Simulation summary

Q: What does PBEsol give for Ba3SeTe2 (P-6m2)?
A: The cell volume (Z = 1) is 240.1 Å³.

Task: estimate the r²SCAN result for Fe4Ni15Si (P4/mmm).
Answer: cell volume V (Z = 1) 215.4 Å³ and volume per atom 10.77 Å³

Task: estimate the PBE result for B2 NbRu (Pm-3m).
Answer: cell volume 31.89 Å³, number of formula units Z 1 and volume per atom 15.94 Å³

Task: estimate the rVV10 result for BN (P-6m2).
Answer: unit cell volume 12.28 Å³, number of atoms in the cell 2 and volume per atom 6.140 Å³

Task: estimate the r²SCAN result for PdBr3F (C2/m).
Answer: volume of the conventional unit cell 469.8 Å³, number of formula units Z 4 and volume per atom 23.49 Å³

Q: What does MACE-MPA-0 (machine-learned potential) give for In3Ga2P2As3 (Cm)?
A: The conventional cell volume is 524.1 Å³ and the number of atoms in the cell is 20.

Task: estimate the LDA result for zircon-type ZrSiO4.
Answer: volume of the conventional unit cell 256.0 Å³ and number of atoms in the cell 24

Task: estimate the MACE-MPA-0 (machine-learned potential) result for TaWV2Ge2 (P4mm).
Answer: cell volume 88.40 Å³ and number of atoms in the cell 6

Task: estimate the SOGGA result for AgInTeSe (I212121).
Answer: unit cell volume 474.9 Å³ and number of atoms in the cell 16

Task: estimate the PBE result for Li2CdRe2N6 (R3).
Answer: cell volume (hexagonal axes, Z = 3) 384.8 Å³

Task: estimate the r²SCAN result for Sn4GeSbI (F222).
Answer: volume of the conventional unit cell 1854 Å³ and number of atoms in the cell 56

Task: estimate the PBE+U result for Rb2NaGdF6 (I4/m).
Answer: unit cell volume (Z = 2) 373.6 Å³

Q: What does r2SCAN+rVV10 give for C20H10O2 (C2/c)?
A: The unit cell volume is 1216 Å³ and the number of atoms in the cell is 128.

Q: What does rev-vdW-DF2 give for NdYC (R-3m)?
A: The unit cell volume (hexagonal axes, Z = 6) is 429.8 Å³ and the volume per atom is 23.88 Å³.

Q: What does rev-vdW-DF2 give for HfV5 (Cmmm)?
A: The unit-cell volume is 175.2 Å³ and the number of atoms in the cell is 12.

Q: What does PW91 give for Ni2As (P-62m)?
A: The unit cell volume (9 atoms) is 114.3 Å³ and the volume per atom is 12.70 Å³.